Calculated properties

[PET-OMat-S (machine-learned potential)] TlYbSe2 [P63/mmc]: unit-cell volume (Z = 2) = 229.4 Å³
[AM05] L12 TaRh3: unit-cell volume (4 atoms) = 56.56 Å³, volume per atom = 14.14 Å³
[rVV10] Heusler Co2TiGa: unit-cell volume = 201.0 Å³, number of formula units Z = 4
[PBE+D3(BJ)] ZrPtS2Se2 [P3m1]: unit-cell volume = 131.1 Å³, number of formula units Z = 1
[r2SCAN meta-GGA] Mg3In6Sn2 [P1]: unit-cell volume = 277.8 Å³, number of atoms in the cell = 11, volume per atom = 25.25 Å³
[DFT (PBEsol)] Si3GeO8 [C2]: unit-cell volume = 352.7 Å³, number of formula units Z = 2
[PET-OMat-S (machine-learned potential)] TaNb3Co2Si4 [C2]: unit-cell volume = 285.2 Å³, number of formula units Z = 2
[PBE+D4] CdF2 [P42/mnm]: unit-cell volume = 95.17 Å³, number of atoms in the cell = 6
[HSEsol] Cs2AgBi [Cmcm]: unit-cell volume (Z = 4) = 680.6 Å³
[HSE06 hybrid DFT] Y2ScIn3Se6 [C2/m]: unit-cell volume = 663.7 Å³, number of atoms in the cell = 24, volume per atom = 27.66 Å³
[r2SCAN meta-GGA] Cr2Fe [P-1]: unit-cell volume = 77.40 Å³, number of formula units Z = 2
[HSE06 hybrid DFT] Na2Te [Fm-3m]: unit-cell volume (12 atoms) = 388.1 Å³
[r2SCAN+D4] CdAsS2Br [C2/m]: unit-cell volume (Z = 4) = 470.8 Å³, volume per atom = 23.54 Å³
[PBE+D3(BJ)] ZrTe2 [P-3m1]: unit-cell volume (3 atoms) = 85.07 Å³, volume per atom = 28.36 Å³
[r2SCAN meta-GGA] BaCr2O4 [Pmmn]: unit-cell volume = 375.2 Å³, number of formula units Z = 4
[r2SCAN meta-GGA] Ac2Nb2O7 [Fd-3m]: unit-cell volume = 1287 Å³, number of atoms in the cell = 88
[DFT (PBEsol)] Ag3Bi3ZrS8 [R-3m]: unit-cell volume (hexagonal axes) = 998.8 Å³, number of formula units Z = 3
[r2SCAN meta-GGA] LuGa3O6 [R-3m]: unit-cell volume (hexagonal axes) = 331.5 Å³, number of atoms in the cell = 30, volume per atom = 11.05 Å³
[r2SCAN meta-GGA] Ag3SiF8 [C222]: unit-cell volume (Z = 2) = 391.9 Å³
[BEEF-vdW] MgSc2SiO6 [R-3]: unit-cell volume (hexagonal axes) = 305.8 Å³, number of atoms in the cell = 30, volume per atom = 10.19 Å³
[PET-MAD-S 1.6+D3(BJ) (machine-learned potential)] InTe [C2/m]: unit-cell volume (8 atoms) = 283.5 Å³
[r2SCAN meta-GGA] CrAu3 [Pmmn]: unit-cell volume = 136.2 Å³, number of atoms in the cell = 8
[TPSS] LiSr2NS [P4/mmm]: unit-cell volume (5 atoms) = 104.4 Å³
[r2SCAN meta-GGA] GdAg2In [Fm-3m]: unit-cell volume (Z = 4) = 342.1 Å³
[HSE06 hybrid DFT] AuPdAgIn [Pmmm]: unit-cell volume (Z = 1) = 70.04 Å³
[DFT (PBEsol)] YSc2AlN4 [Fmmm]: unit-cell volume (64 atoms) = 731.9 Å³
[DFT (PBEsol)] LaAu2Si2 [I4/mmm]: unit-cell volume = 192.0 Å³, number of atoms in the cell = 10
[HSE06 hybrid DFT] Zr4CN3 [R-3m]: unit-cell volume (hexagonal axes, 24 atoms) = 291.3 Å³, volume per atom = 12.14 Å³
[r2SCAN meta-GGA] Cs2SnBrClI4 [I4mm]: unit-cell volume = 769.2 Å³, number of formula units Z = 2, volume per atom = 42.73 Å³
[r2SCAN meta-GGA] KRb2MoSe4 [I-42m]: unit-cell volume (16 atoms) = 549.1 Å³
[r2SCAN meta-GGA] Li2Hg2TeO6 [C2/m]: unit-cell volume = 291.9 Å³, number of formula units Z = 2
[r2SCAN+rVV10] CaTeCl6 [R-3]: unit-cell volume (hexagonal axes) = 645.1 Å³, number of formula units Z = 3